Calculated properties

Ba3AlF9 (Pnma) by DFT (r2SCAN) → avg. on-site spring constant k of Ba 110 N/m, avg. on-site spring constant k of Al 404 N/m, avg. on-site spring constant k of F 101 N/m
trigonal Tl3Hg2ZnF9 (No. 164) by r2SCAN shifted to the HSE06 gap → static refractive index n(0) 1.81, optical permittivity ε_opt 3.27, index of refraction n for 589 nm light 1.84, birefringence Δn at long wavelengths 0.001, birefringence value (Δn) at λ = 589 nm 0.002, Abbe value 32
orthorhombic In2Te2S (No. 44) by r2SCAN+rVV10 → elastic stiffness C11 55.7 GPa, elastic stiffness C12 6.6 GPa, elastic stiffness C13 16.7 GPa, elastic stiffness C22 74.2 GPa, elastic stiffness C23 17.5 GPa, elastic stiffness C33 26.1 GPa
rhombohedral Tl2PbMo2O8 (No. 166) by DFT (r2SCAN) → occupation n_6s per Tl atom 1.8, VBM-referenced center of mass of the occupied Tl 6s partial DOS -2.37 eV, occupation n_6p per Tl atom 0.5, VBM-referenced center of mass of the occupied Tl 6p partial DOS -3.21 eV, occupation n_6s per Pb atom 1.9, VBM-referenced center of mass of the occupied Pb 6s partial DOS -5.48 eV